DFT results

| formula | space group | case | theory | theoretical energy gap [eV] | experiment |
|---|---|---|---|---|---|
| PbGeSO6 | P312 | - | hybrid DFT (HSE06) | 4.6 | - |
| Y2H2SeS3 | Pm | +0.75% [010] uniaxial strain | DFT (LDA) | 1.8 | - |
| CdGeO3 ilmenite | R-3 | - | hybrid DFT (HSE06) | 3.4 | - |
| Fe3Zn2Ge | R-3m | parallel spin alignment | DFT (PBEsol) | 0.0 | - |
| Nb3CrSe6 | P6322 | - | hybrid DFT (HSE06) | 0.0 | - |
| C10H11FeN4O3S | P-1 | - | hybrid DFT (HSE06) | 3.4 | - |
| AgPtY2 | P4/mmm | - | HSEsol | 0.0 | - |
| FeAl31O48 | P1 | - | hybrid DFT (HSE06) | 4.0 | - |
| C2H8ClNOGe | P-1 | under an applied pressure of 3 GPa | DD-RSH-CAM | 7.5 | - |
| CaBi2TcO6 | P21/c | - | DFT (r2SCAN) | 1.7 | - |
| rhombohedral cesium triiodogermanate | - | using the r2SCAN-rVV10 relaxed structure | HLE17 | 1.3 | band gap 1.6 eV |
| BeTlRbBr4 | P21/m | - | r2SCAN+rVV10 | 4.6 | - |